First-principles data

formula	functional	remark	vibrational thermal conductivity at 600 K in the Allen–Feldman model [W m-1 K-1]
non-crystalline (Al₂O₃)₀.₄₁(Li₂O)₀.₂₉₉(SiO₂)₀.₂₉₁	r2SCAN+rVV10	a learned potential made the glass; this method failed its lab check; its conductivities tend to be low	1.52